DFT results

r2SCAN meta-GGA predicts that SrAg2GaSi in I4mm has a convex hull distance ΔE_hull of 35 meV/atom, an E_coh of 3.33 eV per atom, an electronic DOS g(EF) of 0.35 per eV per atom, a band-structure Sommerfeld coefficient γ_band of 4.10 mJ/(mol K²) and a mass per unit volume of 6.36 g cm⁻³. r2SCAN meta-GGA predicts that ScHf2Co4Si4 in Immm has a convex hull distance ΔE_hull of 25 meV/atom, an E_coh of 5.68 eV per atom, an electronic DOS g(EF) of 0.45 per eV per atom, a band-structure Sommerfeld coefficient γ_band of 11.7 mJ/(mol K²), a mass per unit volume of 8.19 g cm⁻³ and a ΔHf (incl. SOC) of -0.742 eV per atom. r2SCAN meta-GGA gives D019 Ti3In in P63/mmc a convex hull distance ΔE_hull of 20 meV/atom, an E_coh of 4.29 eV per atom, an electronic DOS g(EF) of 0.68 per eV per atom, a band-structure Sommerfeld coefficient γ_band of 6.40 mJ/(mol K²) and a mass per unit volume of 5.97 g cm⁻³. r2SCAN meta-GGA predicts that Cs2LiAsO4 in Cmc21 has a heat capacity Cv at 50 K of 57.6 J/(mol K), a heat capacity Cv at 100 K of 93.6 J/(mol K), a heat capacity Cv at 200 K of 135.2 J/(mol K), a heat capacity Cv at 298 K of 158.4 J/(mol K), a heat capacity Cv at 600 K of 185.6 J/(mol K) and a heat capacity Cv at 1000 K of 194.4 J/(mol K). PBEsol+DMFT predicts that MnP-type PdSi in Pnma (-3.6% uniaxial strain along [001]) has a Sommerfeld coefficient γ of 0.970 mJ/(mol K²). r2SCAN meta-GGA gives Nb2FeSi3 in P63/mmc a convex hull distance ΔE_hull of 27 meV/atom, an E_coh of 5.79 eV per atom, an electronic DOS g(EF) of 0.34 per eV per atom, a band-structure Sommerfeld coefficient γ_band of 4.74 mJ/(mol K²) and a mass per unit volume of 6.87 g cm⁻³. r2SCAN meta-GGA predicts that Y4CSe3 in I4/mmm has a convex hull distance ΔE_hull of 101 meV/atom, an E_coh of 5.61 eV per atom, an electronic DOS g(EF) of 0.34 per eV per atom, a band-structure Sommerfeld coefficient γ_band of 6.48 mJ/(mol K²) and a mass per unit volume of 5.60 g cm⁻³. PBEsol+DMFT predicts that Pt2MoS4Se2 in P-6m2 has a Sommerfeld coefficient γ of 8.217 mJ/(mol K²). r²SCAN+U gives Pu2O2Cl5 in Cmmm a convex hull distance ΔE_hull of 71 meV/atom, an electronic DOS g(EF) of 0.05 per eV per atom, a band-structure Sommerfeld coefficient γ_band of 0.99 mJ/(mol K²), a mass per unit volume of 4.80 g cm⁻³ and a density of states at the Fermi level with spin-orbit coupling of 0.05 per eV per atom. r2SCAN meta-GGA gives Cu2HfP2 in P-3m1 a lowest zone-center optical phonon frequency (negative if imaginary) of 109.8 cm⁻¹, a directionally averaged linear coefficient of thermal expansion (CTE) at room temperature of 11.96 ×10⁻⁶ K⁻¹, a Grüneisen parameter at room temperature of 2.042, a Cp(300 K) of 116.15 J/(mol K) and an entropy at 298.15 K of 156.25 J/(mol K). r2SCAN meta-GGA predicts that Ti6NbIn in Pm-3 has a convex hull distance ΔE_hull of 62 meV/atom, an E_coh of 4.65 eV per atom, an electronic DOS g(EF) of 1.09 per eV per atom, a band-structure Sommerfeld coefficient γ_band of 20.56 mJ/(mol K²) and a mass per unit volume of 5.73 g cm⁻³. r2SCAN meta-GGA predicts that Nb3Cu4Si4 in Immm has a convex hull distance ΔE_hull of 97 meV/atom, an E_coh of 5.23 eV per atom, an electronic DOS g(EF) of 0.34 per eV per atom, a band-structure Sommerfeld coefficient γ_band of 8.7 mJ/(mol K²) and a mass per unit volume of 7.11 g cm⁻³. PBEsol+DMFT gives Ni2B in I4/mcm (at 8 GPa) a Sommerfeld coefficient γ of 5.283 mJ/(mol K²). r2SCAN meta-GGA predicts that MgPt3O6 in Cmmm has a lowest zone-center optical phonon frequency (negative if imaginary) of 130.5 cm⁻¹, a directionally averaged linear coefficient of thermal expansion (CTE) at room temperature of 5.598 ×10⁻⁶ K⁻¹, a Grüneisen parameter at room temperature of 1.337, a Cp(300 K) of 181.3 J/(mol K) and an entropy at 298.15 K of 171.9 J/(mol K). r²SCAN+rVV10 predicts that TaMo2Te2Se4 in P3m1 has a convex hull distance ΔE_hull of 106 meV/atom, an E_coh of 4.58 eV per atom, an electronic DOS g(EF) of 0.15 per eV per atom, a band-structure Sommerfeld coefficient γ_band of 3.24 mJ/(mol K²), a mass per unit volume of 7.50 g cm⁻³ and a ΔHf (incl. SOC) of -0.562 eV per atom. a learned potential, harmonic, on a structure that the potential relaxed and DFT didn't predicts that Ca7PtGa16Se16S16 in P2 (element: Pt) has an ω_upper/ω_lower of the lowest phonon gap (MLIP, 1 if none) of 1.04, an EZP (ML potential) of 35.2 meV/atom, a harmonic lattice entropy at 298 K from ML force field phonons of 1803 J/(mol K), a MLIP-predicted mean platinum phonon frequency of 118 cm⁻¹ and a one-dimensional root-mean-square displacement of platinum at 298 K (MLIP) of 0.087 Å. r2SCAN meta-GGA gives Mg5IrAu in P4/mmm a convex hull distance ΔE_hull of 51 meV/atom, an E_coh of 3.10 eV per atom, an electronic DOS g(EF) of 0.35 per eV per atom, a band-structure Sommerfeld coefficient γ_band of 5.81 mJ/(mol K²), a mass per unit volume of 6.34 g cm⁻³ and a ΔHf (incl. SOC) of -0.364 eV per atom. r2SCAN meta-GGA gives BaCa3Au2 in C2/m a convex hull distance ΔE_hull of 65 meV/atom, an E_coh of 3.09 eV per atom, an electronic DOS g(EF) of 0.71 per eV per atom, a band-structure Sommerfeld coefficient γ_band of 9.96 mJ/(mol K²), a mass per unit volume of 5.32 g cm⁻³ and a ΔHf (incl. SOC) of -0.573 eV per atom. PET-MAD, harmonic, at constant volume, on a structure that the potential relaxed and DFT didn't gives Ni2TaSi in P63/mmc a MLIP harmonic CV(298 K) of 90.4 J/(mol K). r2SCAN meta-GGA predicts that Zr2NiPdAg2In2 in P-4m2 has a convex hull distance ΔE_hull of 77 meV/atom, an E_coh of 4.20 eV per atom, an electronic DOS g(EF) of 0.38 per eV per atom, a band-structure Sommerfeld coefficient γ_band of 7.20 mJ/(mol K²) and a mass per unit volume of 9.19 g cm⁻³. PBEsol+DMFT predicts that Mg4Rh3Ir in R-3m has a Sommerfeld coefficient γ of 10.672 mJ/(mol K²). PBEsol+DMFT predicts that CoMnVS4 in Cm has a Sommerfeld coefficient γ of 33.642 mJ/(mol K²). PBEsol + spin-orbit coupling predicts that full-Heusler Ni2ZrSn has a superconducting pairing gap of 0.41 meV, a relative width of the superconducting gap distribution of 51 %, a London penetration length of 66 nm, a superconducting coherence length of 120 nm, a Sommerfeld constant γ including the electron-phonon factor (1 + λ) of 8.4 mJ/(K² mol of formula units) and a sum of the spin-up and spin-down DOS at the Fermi energy of 0.51 per eV per atom. In the lab, Ni2ZrSn (Fm-3m) shows a Sommerfeld coefficient of 8.36 mJ/(mol K²) (Heusler). PBEsol+DMFT predicts that Mo2Ru3Ni in P-6m2 has a Sommerfeld coefficient γ of 22.278 mJ/(mol K²).